delafossite CuAlO$_{2}$ [R$\bar{3}$m] was studied in DFT-r2SCAN, where its Fröhlich coupling α of the electrons equals 0.93, its binding of the electrons' large polaron equals 78.0 meV, its mass of the electrons' large polaron equals 0.883 mₑ, its Fröhlich coupling α of the holes equals 2.07, its binding of the holes' large polaron equals 180.9 meV and its mass of the holes' large polaron equals 3.251 mₑ.